Calculated properties

[HSE06 + SOC] Si0.5Ge0.5/Si0.15625Ge0.84375 on Si0.5Ge0.5(001): electron barrier from the first layer into the second = 0.188 eV, hole barrier from the first layer into the second = -0.361 eV, computed first layer's gap = 0.968 eV, computed second layer's gap = 0.794 eV